Computed values

| Formula | Space group | Method | Result |
|---|---|---|---|
| CaCu6O6F2 | R-3m | r²SCAN | volume of the conventional unit cell (hexagonal axes, Z = 3) 602.1 Å³ |
| trigonal PtSn2S3Se3 | P3m1 | r²SCAN+D3(BJ) | volume of the conventional unit cell (9 atoms) 206.8 Å³ |
| ZnGaAlSeTe3 | P1 | SevenNet-l3i5 (machine-learned potential) | volume of the conventional unit cell 211.8 Å³; number of formula units Z 1 |
| hexagonal Hf3NaN4 | P63/mmc | r²SCAN | volume of the conventional unit cell 197.8 Å³; number of formula units Z 2; volume per atom 12.36 Å³ |